DFT results

PET-MAD-S 1.6 (machine-learned potential) predicts that potassium hexafluoroaluminate [#87] has a unit-cell volume of 307.3 Å³ and a number of atoms in the cell of 20.
PBEsol gives Ga2AlAsSb2 [#119] a unit-cell volume of 255.6 Å³ and a number of formula units Z of 2.
HSE06 predicts that BiB2AsO6 [#4] has a unit-cell volume of 478.2 Å³ and a number of formula units Z of 2.
HSE06 gives TlSe-type thallium indium disulfide [#140] a unit-cell volume (Z = 4) of 424.0 Å³.
r2SCAN+D3(BJ) gives TaSn2S6 [C2/m] a unit-cell volume (18 atoms) of 402.2 Å³.
r2SCAN gives CaAu4Zn6 [P-6m2] a unit-cell volume of 195.2 Å³ and a number of atoms in the cell of 11.
r2SCAN gives YAg2SbSe4 [#10] a unit-cell volume of 192.1 Å³ and a number of atoms in the cell of 8.
r2SCAN gives TlInTeO6 [#150] a unit-cell volume (Z = 3) of 348.8 Å³ and a volume per atom of 12.92 Å³.
PBEsol predicts that Y3As2PO12 [#21] has a unit-cell volume (Z = 2) of 792.9 Å³.
r2SCAN gives Pa3PuO8 [#221] a unit-cell volume (12 atoms) of 161.9 Å³.
PET-OMat-S (machine-learned potential) gives RbAu4Tl6 [#187] a unit-cell volume (11 atoms) of 307.4 Å³.
MACE-MPA-0 (machine-learned potential) predicts that Ge3Si [C2/m] has a unit-cell volume (16 atoms) of 359.7 Å³ and a volume per atom of 22.48 Å³.
r2SCAN+rVV10 gives thallium(III) iodate [#148] a unit-cell volume (hexagonal axes, 78 atoms) of 1184 Å³.
r2SCAN+rVV10 predicts that Rb2SnS2 [Pm] has a unit-cell volume of 172.0 Å³ and a number of formula units Z of 1.
r2SCAN predicts that SnZnSe2 [#122] (remark: doubtful: it relaxed to a cell whose proportions differ from the given one's by over 8%) has a unit-cell volume (Z = 4) of 421.6 Å³.
r2SCAN predicts that lithium tungstate [#82] has a unit-cell volume of 582.4 Å³, a number of formula units Z of 8 and a volume per atom of 10.40 Å³.
r2SCAN predicts that L21 Pd2TiAl has a unit-cell volume of 239.5 Å³ and a number of formula units Z of 4.
r2SCAN gives La2Er2In2O [#139] a unit-cell volume of 380.8 Å³, a number of formula units Z of 2 and a volume per atom of 27.20 Å³.
PET-OMat-S (machine-learned potential) gives CoPtNi6Si8 [#6] a unit-cell volume (Z = 1) of 200.0 Å³.
PET-OMat-S (machine-learned potential) gives LiF2 [#2] a unit-cell volume of 69.49 Å³ and a number of atoms in the cell of 6.
EAM (force field) predicts that Mg2Pd5Ag5 [C2/m] (remark: doubtful: it relaxed to a cell whose proportions differ from the given one's by over 8%) has a unit-cell volume (Z = 2) of 401.2 Å³.
LDA gives OsIr2B2 [I4/mmm] a unit-cell volume (10 atoms) of 108.9 Å³ and a volume per atom of 10.89 Å³.
PBEsol predicts that B11 TiAg [#129] has a unit-cell volume (Z = 2) of 66.31 Å³.
r2SCANh predicts that Sr8Ta15PO48 [P1] has a unit-cell volume (Z = 1) of 925.9 Å³.